First-principles data

r2SCAN meta-GGA predicts that Ge dissolved in Ag at 700 K has a free energy of segregation to grain boundaries of -0.227 eV, a segregation energy at the deepest site of -0.431 eV and a volume added per dissolved atom of 0.090 Å³.